Sb2AsSe2 [C2/m, no. 12]
functional: r2SCAN+D4
shear modulus: 18 GPa
Young's modulus: 46 GPa

Li2CdSiSe2Te2 [C2, no. 5]
functional: DFT (PBEsol)
static dielectric constant: 9.6

AcAl2 [P6/mmm]
functional: r2SCAN meta-GGA
interband ε2 (0.5 eV): 7.1
interband ε2 (0.75 eV): 12
interband ε2 (1 eV): 14
interband ε2 (1.25 eV): 19
interband ε2 (1.5 eV): 24
interband ε2 (2 eV): 15

ordered Mg0.75Zn0.25O [P-43m, no. 215]
functional: r2SCAN meta-GGA
strongest Raman line: 407 cm-1
strongest Raman line percent of area: 37
strongest Raman line efficiency: 12 ×10⁻⁹ per cm per sr
total Raman efficiency: 32 ×10⁻⁹ per cm per sr
mean electronic permittivity: 3.12

Sc2Ru6C [Fm-3m, no. 225]
functional: DFT (PBEsol)
volume: 13.7 Å³ per atom

Cu2O, Ni migration by the interstitial mechanism, cuprite, charge 0
functional: RPA+ on r2SCAN's orbitals
remark: At the highest saddle the closed shell isn't the lowest electronic state; this method missed its lab check
migration barrier (in all three dimensions): 0.92 eV

Y3MgZn4 [R-3m, no. 166], (10-11) surface, terminated by a half-occupied layer of Zn over Y, Zn, Y, Zn and Y
functional: r2SCAN meta-GGA
work function: 3.23 eV

CsTaN2 [I-42d, no. 122]
functional: r2SCAN meta-GGA
field gradient Vzz (Cs): 1.58 ×10²¹ V/m²
field gradient's asymmetry (Cs): 0.00
quadrupole coupling size (Cs): 0.131 MHz
highest NQR line (Cs): 0.028 MHz
field gradient Vzz (Ta): 2.14 ×10²¹ V/m²
field gradient's asymmetry (Ta): 0.00